DFT results

compound & symmetry & case & method & LTC in the direction of easiest heat flow at 300 K from the phonon Boltzmann equation at the r2SCAN level [W m⁻¹ K⁻¹] & Tr(κ_L)/3 of the isotopically pure material at 300 K (BTE, r2SCAN functional) [W m⁻¹ K⁻¹] & relative weight of four-phonon processes in the scattering of heat-conducting phonons at 300 K (r2SCAN Boltzmann transport) [%] & phonon MFP at 50% of cumulative κ_L at 300 K from the Boltzmann transport equation with r2SCAN [nm] & κ_lat along the a axis at 300 K from the phonon Boltzmann equation in r2SCAN [W m⁻¹ K⁻¹] & κ_ph(300 K) parallel to b from the Peierls–Boltzmann equation at the r²SCAN level [W m⁻¹ K⁻¹] \\
\hline
Be3GeP2Te2 & #115 & temperature: 300 & r²SCAN+rVV10 & 63.10 & 74.01 & 7.0 & 155.6 & 63.10 & 63.10 \\
CaY2Se2S2 & Pnma & temperature: 300 & r²SCAN+rVV10 & 4.25 & 2.74 & 5.9 & 21.8 & 2.31 & 4.25 \\